{"compound": "orthorhombic Y3Al", "space_group": "Immm", "method": "r2SCAN meta-GGA", "volume of the conventional unit cell (Z = 2) [Å³]": 227.0}